Computed values

a-(TiO₂)₀.₂₉(TeO₂)₀.₇₁ was studied in r²SCAN+rVV10 (remark: a learned potential made the glass), where its glass-limit thermal conductivity at 300 K from Cahill's formula equals 0.69 W m⁻¹ K⁻¹, its high-temperature amorphous limit of thermal conductivity (Cahill–Pohl) equals 0.73 W m⁻¹ K⁻¹, its longitudinal speed of sound equals 3.65 km s⁻¹ and its transverse sound velocity equals 2.09 km s⁻¹. Within hybrid DFT (HSE06), CdClO₁₅Tl₄V₅ (space group P4, No. 75) is found to have a calculated lowest direct bandgap of 2.91 eV, a calculated band gap including spin-orbit coupling of 2.89 eV and a calculated smallest direct gap including spin–orbit coupling (SOC) of 2.89 eV. Within DFT (r2SCAN), TaVGe2Si2 (space group Amm2) is found to have a density of states within about 0.2 eV of the Fermi energy of 0.340 states/eV per atom, an isotropically averaged Drude plasma energy of 5.218 eV and a direction-averaged ρλ of 12.73 10⁻¹⁶ Ω m². Within DFT (r2SCAN), C₈Hf₅TaW₂ (space group P2/m, No. 10) is found to have a D_calc of 13.68 g/cm^3, an avg. NN distance rNN of 2.247 Å, a unit-cell parameter a of 5.558 Å, a unit cell dimension b of 3.206 Å, a unit cell dimension c of 10.63 Å and a β (conventional cell) of 100.1 degrees. Sn₄TaTi (space group I4/mcm, No. 140) was studied in DFT (r2SCAN), where its shear modulus equals 46.6 GPa, its elastic modulus equals 120 GPa, its Poisson's coefficient ν equals 0.29, its D_calc equals 8.64 g/cm^3, its inverse volume compressibility equals 95.9 GPa and its universal anisotropy index A^U equals 0.15. Cu2Sb-type MnAlGe (space group P4/nmm) was studied in PBEsol+DMFT, where its largest screened d-shell local moment in the paramagnetic phase equals 2.127 μB and its largest equal-time local magnetic moment of any d shell equals 2.695 μB. Within DFT (r2SCAN), Y3Co2Ag (space group P4/mmm) is found to have a Vzz at the Co nucleus of 0.56 ×10²¹ V/m², a Co-site field-gradient asymmetry parameter of 0.00, an abs(CQ) for Co of 5.67 MHz, a highest-frequency Co NQR line of 1.21 MHz, a Vzz at the Ag nucleus of -5.70 ×10²¹ V/m² and an Ag-site field-gradient asymmetry parameter of 0.00. Within DFT (r2SCAN), CoIn₈Tm₂ (space group P4/mmm, No. 123) is found to have a bulk modulus K of 68 GPa.